Computed values

With r2SCAN with HSE06 band edges, we obtain for a Ga vacancy in Ga$_{2}$GeSe [No. 122] a transition level above valence band (+1/-1) of 0.27 eV, a transition level below conduction band (+1/-1) of 0.92 eV, a transition level above valence band (-1/-2) of 1.08 eV and a transition level below conduction band (-1/-2) of 0.12 eV.
Calculations on a H interstitial in α-magnesium pyrovanadate with DD-RSH-CAM yield a transition level above valence band (+1/0) of 2.72 eV and a transition level below conduction band (+1/0) of 3.95 eV.
Calculations on Li at the Hg position in HgCd$_{2}$SeS$_{2}$ [No. 36] with DD-RSH-CAM (remark: further charges may be stable) yield a transition level above valence band (+1/-1) of 0.25 eV and a transition level below conduction band (+1/-1) of 1.55 eV.
With HSE06, we obtain for O at the Br position in Cs$_{2}$Rb$_{3}$Br$_{5}$ [No. 12] (on the 4i (0.21, 0, 0.3) site) a transition level above valence band (+1/0) of 1.59 eV, a transition level below conduction band (+1/0) of 3.60 eV, a transition level above valence band (0/-1) of 3.48 eV and a transition level below conduction band (0/-1) of 1.72 eV.
Calculations on interstitial Y in YSc3O6 [Ia-3] with HSE06 yield a transition level above valence band (+3/+2) of 4.40 eV, a transition level below conduction band (+3/+2) of 1.03 eV, a transition level above valence band (+2/+1) of 4.52 eV, a transition level below conduction band (+2/+1) of 0.91 eV, a transition level above valence band (+1/0) of 5.21 eV and a transition level below conduction band (+1/0) of 0.22 eV.
With r2SCAN with HSE06 band edges, we obtain for Mn on Sc's site in Y2ScN3 [P-3m1] (remark: further charges may be stable) a transition level above valence band (+1/0) of 0.84 eV.
Calculations on interstitial Nb in wolframite-type ScNbO4 [P2/c] with HSE06 (remark: further charges may be stable) yield a transition level above valence band (+1/0) of 4.04 eV, a transition level below conduction band (+1/0) of 1.17 eV, a transition level above valence band (0/-1) of 4.18 eV and a transition level below conduction band (0/-1) of 1.03 eV.
With HSE06, we obtain for a Li interstitial in Cd$_{2}$(SO$_{4}$)(OH)$_{2}$ [No. 15] (remark: further charges may be stable) a transition level above valence band (+1/0) of 4.47 eV and a transition level below conduction band (+1/0) of 0.10 eV.
With HSE06, we obtain for Ni at the Zn position in Zn$_{2}$VN$_{3}$ [No. 36] a transition level above valence band (+1/0) of 0.57 eV and a transition level below conduction band (+1/0) of 1.77 eV.
Calculations on a Hf–vacancy defect pair (Hf$_{Y}$–V$_{Y}$) in cubic yttrium sesquioxide with r2SCAN (remark: the host may rearrange around Hf_Y–v_Y(+1)) yield a transition level above valence band (+1/-2) of 0.74 eV.
Calculations on Cl at the O position in HfAs$_{2}$O$_{7}$ (hafnium pyroarsenate) [No. 14] (4e Wyckoff site, (x, y, z) = (0.4, 0.22, 0.91)) with r2SCAN with HSE06 band edges yield a transition level above valence band (+1/-1) of 3.27 eV and a transition level below conduction band (+1/-1) of 2.97 eV.
With HSE06, we obtain for a Zn antisite on the Cu site in wurtzstannite copper zinc silicon selenide a transition level above valence band (+1/0) of 1.73 eV and a transition level below conduction band (+1/0) of 0.02 eV.
With r2SCAN with HSE06 band edges, we obtain for P on S's site in NaLuS2 [R-3m] (remark: further charges may be stable) a transition level above valence band (+3/+2) of 0.39 eV, a transition level below conduction band (+3/+2) of 2.89 eV, a transition level above valence band (0/-1) of 1.31 eV and a transition level below conduction band (0/-1) of 1.97 eV.
With HSE06, we obtain for a N-for-Te substitution (N_Te) in Cu2MgSSiTe3 [No. 8] (crystallographic site 4b, atomic coordinates (0.13, 0.24, 0.74)) (remark: further charges may be stable) a transition level above valence band (0/-1) of 0.09 eV and a transition level below conduction band (0/-1) of 1.62 eV.
With r2SCAN+rVV10 with HSE06 band edges, we obtain for O on Bi's site in Ba4Bi2O [I4mm] (site 2a at 0 0 0.53) a transition level above valence band (+1/0) of 0.99 eV.
With r2SCAN+rVV10 with HSE06 band edges, we obtain for Al at the Sn position in Ag$_{2}$BeSnSe$_{4}$ [No. 82] a transition level above valence band (0/-1) of 0.06 eV and a transition level below conduction band (0/-1) of 1.37 eV.
Calculations on a C interstitial in glassy TiO$_{2}$ (mean value for the sites sampled) with r2SCAN (remark: the same calculation in HSE06 failed its lab check; a learned potential made the glass) yield a transition level above valence band (+4/+2) of 2.42 eV and a transition level above valence band (+2/0) of 2.79 eV.
With DD-RSH-CAM, we obtain for Sb at the Te position in marcasite-type osmium ditelluride (remark: further charges may be stable) a transition level above valence band (0/-1) of 0.01 eV and a transition level below conduction band (0/-1) of 0.98 eV.
Calculations on Mg at the Na position in antifluorite sodium monosulfide with HSE06 yield a transition level above valence band (+1/0) of 3.42 eV and a transition level below conduction band (+1/0) of 0.11 eV.
Calculations on a S–vacancy defect pair (S$_{O}$–V$_{O}$) in β-gallium sesquioxide [No. 12] with PBE0 yield a transition level above valence band (+4/+2) of 1.50 eV and a transition level above valence band (+2/0) of 3.38 eV.
Calculations on a N–S defect pair (N$_{O}$–S$_{O}$) in m-hafnium(IV) oxide with PBE0 (remark: the host may rearrange around N_O–S_O(+3); a level of N_O–S_O may be missing) yield a transition level above valence band (+3/+1) of 2.17 eV.
With DD-RSH-CAM, we obtain for a N vacancy in Mg$_{3}$N$_{2}$ (trimagnesium dinitride) [No. 206] (crystallographic site 8a located at 0, 0, 0) a transition level above valence band (+3/+2) of 0.70 eV, a transition level below conduction band (+3/+2) of 2.64 eV, a transition level above valence band (+2/+1) of 1.41 eV, a transition level below conduction band (+2/+1) of 1.93 eV, a transition level above valence band (+1/0) of 3.31 eV and a transition level below conduction band (+1/0) of 0.03 eV.
Calculations on a Sb vacancy in Ga$_{3}$AlSb$_{4}$ [No. 215] with HSE06 yield a transition level above valence band (+1/-1) of 0.47 eV, a transition level below conduction band (+1/-1) of 0.60 eV, a transition level above valence band (-1/-3) of 0.79 eV and a transition level below conduction band (-1/-3) of 0.28 eV.
With r2SCAN+rVV10 with HSE06 band edges, we obtain for F at the S position in HfS$_{3}$ (hafnium trisulphide) [No. 11] (2e Wyckoff site, (x, y, z) = (0.74, 0.25, 0.45)) (remark: further charges may be stable) a transition level above valence band (+1/0) of 1.87 eV and a transition level below conduction band (+1/0) of 0.10 eV.